Computed values

## Ni1 Rh1 Ta2 (No. 25), superlattice with a 3 + 3 repeat
HSE results
volume: 15 Å³ per atom